Simulation summary

We ran DFT-PBEsol on zinc-blende ZnTe and found that its unit-cell volume (8 atoms) is 223.2 Å³.

We ran DFT-PBEsol on CaAg2Sn intermetallic (P4/mmm, #123) and found that its unit cell volume is 85.56 Å³ and its number of formula units Z is 1.

When Ba2FeNbO6 (Fm-3m) is calculated with PBE+U, the unit cell volume (Z = 4) is 550.0 Å³ and the volume per atom is 13.75 Å³.

When zirconium gold phosphide (ZrAu5P) (P4/mmm, #123) is calculated with vdW-DF3-opt2, the unit cell volume is 130.6 Å³ and the number of atoms in the cell is 7.

We ran DFT-PBEsol on TiZrCSe (P-6m2, #187) and found that its volume of the unit cell (Z = 2) is 116.0 Å³.

When MnP4O11 (P-1, #2) is calculated with r²SCAN+U, the cell volume (64 atoms) is 835.8 Å³.

When hafnium nickel silicide (HfNi2Si2) (Fmmm, #69) is calculated with HSEsol, the unit cell volume is 261.5 Å³ and the number of formula units Z is 4.

We ran DFT (r2SCAN) on barium cobalt niobium nitride (BaCo2NbN3) (P2_1/m, #11) and found that its cell volume V is 196.1 Å³, its number of formula units Z is 2 and its volume per atom is 14.01 Å³.

We ran EAM (force field) on CoPt2Ni intermetallic (P2/m, #10) and found that its unit cell volume (4 atoms) is 51.15 Å³.

When Mg2La2CuAgP4 (Cm) is calculated with PET-OMAD-S (machine-learned potential), the conventional cell volume (Z = 2) is 412.3 Å³.

We ran hybrid DFT (HSE06) on barium tin germanide (BaSn2Ge2) (I4/mmm, #139) and found that its unit cell volume is 286.4 Å³ and its number of atoms in the cell is 10.

When Zr6AlCrO2 (Amm2) is calculated with DFT (LDA), the unit cell volume is 318.7 Å³ and the number of atoms in the cell is 20.

When cubic Laves phase Mo2Zr is calculated with DFT (r2SCAN), the unit cell volume is 437.5 Å³ and the number of formula units Z is 8.

We ran PET-OMat-S (machine-learned potential) on MnNi2In3 (P4/mmm) and found that its unit-cell volume is 97.75 Å³, its number of formula units Z is 1 and its volume per atom is 16.29 Å³.

When Hf4Bi3Te (P-6m2) is calculated with DFT (r2SCAN), the volume of the conventional unit cell (Z = 1) is 210.2 Å³.

When copper indium boride (Cu2In2B) (Immm, #71) is calculated with PET-MAD-S 1.6 (machine-learned potential), the cell volume V is 152.3 Å³ and the number of atoms in the cell is 10.

We ran DFT-PBE on Ca2Au3Al intermetallic (P6_3/mmc, #194) and found that its unit cell volume is 254.4 Å³ and its number of formula units Z is 2.

When W4Se5STe2 (P1, #1) is calculated with rVV10 (remark: doubtful: it relaxed to a cell whose proportions differ from the given one's by over 8%), the unit cell volume (12 atoms) is 269.2 Å³ and the volume per atom is 22.43 Å³.

When zirconium manganese oxide (ZrMn2O6) (P-31m, #162) is calculated with r²SCAN+rVV10 (remark: not the ground state), the unit cell volume (9 atoms) is 92.51 Å³.

We ran r²SCAN+rVV10 on potassium silver oxide (KAgO2) (Pmmm, #47) and found that its conventional cell volume (Z = 1) is 60.84 Å³ and its volume per atom is 15.21 Å³.

When BPSe4 (I-4, #82) is calculated with DFT (r2SCAN), the volume of the conventional unit cell is 277.9 Å³ and the number of formula units Z is 2.

When zinc indium germanide (Zn5InGe) (P4/mmm, #123) is calculated with DFT-PBEsol, the unit cell volume (7 atoms) is 120.9 Å³.

When copper iron selenide (CuFeSe2) (P-42m, #111) is calculated with B3LYP, the unit cell volume is 194.8 Å³ and the number of atoms in the cell is 8.

We ran DFT-PBEsol on Ag2CuAl (I-4m2) and found that its cell volume is 118.9 Å³, its number of formula units Z is 2 and its volume per atom is 14.86 Å³.

We ran DFT (r2SCAN) on barium neptunium hafnium oxide (Ba3Np2Hf2O13) (I4/mmm, #139) and found that its volume of the conventional unit cell (40 atoms) is 586.0 Å³.

When MgWRu8 intermetallic (Amm2, #38) is calculated with DFT (r2SCAN), the cell volume V is 279.2 Å³, the number of formula units Z is 2 and the volume per atom is 13.96 Å³.

When Cr4B6O15 (R3, #146) is calculated with r²SCAN+U, the unit cell volume (hexagonal axes) is 790.5 Å³, the number of formula units Z is 3 and the volume per atom is 10.54 Å³.

We ran DFT (r2SCAN) on barium lutetium molybdenum oxide (Ba3Lu2MoO9) (P-3m1, #164) and found that its cell volume (Z = 1) is 224.2 Å³.

When AsSe2 (P-1, #2) is calculated with r²SCAN+rVV10, the unit cell volume (24 atoms) is 628.8 Å³.

We ran HSEsol on lead titanium oxide (PbTi2O6) (P-31m, #162) and found that its volume of the unit cell is 99.18 Å³ and its number of formula units Z is 1.

When Mg4I5Br3 (Cm, #8) is calculated with PET-OMAD-S+D3(BJ) (machine-learned potential), the unit-cell volume is 693.0 Å³ and the number of atoms in the cell is 24.

When Cd2Zn2Te3Se (Cmm2) is calculated with DFT (r2SCAN), the unit cell volume is 482.7 Å³ and the number of formula units Z is 2.